| Compound | Symmetry | Functional | Result |
|---|---|---|---|
| CaCoGeH | P4/nmm | r2SCAN meta-GGA | formation energy per atom -0.48 eV per atom |
| CaLaCuSe2S | Cmcm | r2SCAN shifted to the HSE06 gap | calculated offset of the absorption onset above the band gap 0.55 eV; direct absorption onset at α = 10 μm⁻¹ 3.36 eV; linear absorption coefficient (direct transitions, 589 nm) 0.00 per μm; theoretical maximum power conversion efficiency of a 0.5 μm thick solar cell from direct absorption 11.2 % |